{"formula": "Sc₂RuAg₃", "sg": "P4/mmm, No. 123", "xc": "r²SCAN", "magnetic moment [μB per formula unit]": 0.00}
{"formula": "Mn₂CrReO₆", "sg": "R3, No. 146", "xc": "r2SCAN+U", "remark": "the magnetic order is undecided", "magnetic moment [μB per formula unit]": 5.0}
{"formula": "K₂Cu₁₀S₇", "sg": "C2, No. 5", "xc": "r²SCAN", "magnetic moment [μB per formula unit]": 0.00}
{"formula": "CsAg2H3", "sg": "P-62m", "xc": "r²SCAN", "magnetic moment [μB per formula unit]": 0.00}
{"formula": "MgCdSi₂As₄", "sg": "I-4, No. 82", "xc": "r2SCAN+rVV10", "magnetic moment [μB per formula unit]": 0.00}
{"formula": "AgCrTe₂", "sg": "R3m, No. 160", "xc": "GGA-PBEsol", "remark": "other calculations of this phase find no net moment", "magnetic moment [μB per formula unit]": 3.01}
{"formula": "Sr₆Mo₅O₂₀(AsO₄)", "sg": "P-1, No. 2", "xc": "r²SCAN", "remark": "the magnetic order is undecided", "magnetic moment [μB per formula unit]": 1.00}
{"formula": "MnNiAl₂", "sg": "P4/mmm, No. 123", "xc": "r²SCAN", "magnetic moment [μB per formula unit]": 2.8}
{"formula": "CeHf7O16", "sg": "P1", "xc": "HSE", "magnetic moment [μB per formula unit]": 0.00}
{"formula": "TaFe₂", "sg": "P6₃/mmc, No. 194", "xc": "BEEF-vdW", "magnetic moment [μB per formula unit]": 1.06}
{"formula": "Ir2Ni", "sg": "P-3m1", "xc": "r²SCAN", "remark": "other calculations of this phase find no net moment", "magnetic moment [μB per formula unit]": 0.65}
{"formula": "Y₂AgNiO₅", "sg": "Pna2₁, No. 33", "xc": "r2SCAN+U", "magnetic moment [μB per formula unit]": 0.00}
{"formula": "V₂RhS₄Se₂", "sg": "P3m1, No. 156", "xc": "rMS-RPBEl", "remark": "another spin order may be lower", "magnetic moment [μB per formula unit]": 1.79}
{"formula": "BaAg2TiS4", "sg": "I222", "xc": "r2SCAN+rVV10", "magnetic moment [μB per formula unit]": 0.00}
{"formula": "RhF₇", "sg": "Imm2, No. 44", "xc": "r²SCAN", "magnetic moment [μB per formula unit]": 0.00}
{"formula": "EuHfS3", "sg": "Pnma", "xc": "r²SCAN", "magnetic moment [μB per formula unit]": 0.00}
{"formula": "RbEr₂Cu₃Se₅", "sg": "Cmcm, No. 63", "xc": "r2SCAN+rVV10", "remark": "4f moments left out", "magnetic moment [μB per formula unit]": 0.00}
{"formula": "NiRu", "sg": "Pmmn", "xc": "r²SCAN", "remark": "the magnetic order is undecided", "magnetic moment [μB per formula unit]": 0.00}
{"formula": "BaFe₃Si₃", "sg": "P6₃/m, No. 176", "xc": "r²SCAN", "magnetic moment [μB per formula unit]": 0.08}
{"formula": "CsCu₃S₂", "sg": "P-3m1, No. 164", "xc": "HSE", "magnetic moment [μB per formula unit]": 0.00}
{"formula": "Zr₃SiN", "sg": "Cmcm, No. 63", "xc": "r²SCAN", "magnetic moment [μB per formula unit]": 0.00}
{"formula": "ErPdSb", "sg": "F-43m", "xc": "LDA+U", "remark": "other calculations of this phase find no net moment", "magnetic moment [μB per formula unit]": 2.98}
{"formula": "kagome Fe₃Sn₂", "sg": "R-3m, No. 166", "xc": "BEEF-vdW", "magnetic moment [μB per formula unit]": 6.5}
{"formula": "Ni₂CrSe₄", "sg": "C2/m, No. 12", "xc": "r²SCAN", "magnetic moment [μB per formula unit]": 0.00}